DFT results

When B20 PtAl is calculated with MS2, the energy of formation is -1.06 eV per atom. Experiment gives it a formation enthalpy of -47.95 kcal/mol (298 K).
We ran r2SCAN meta-GGA on TaRu2Zn [P4/mmm] and found that its energy of formation is -0.41 eV per atom.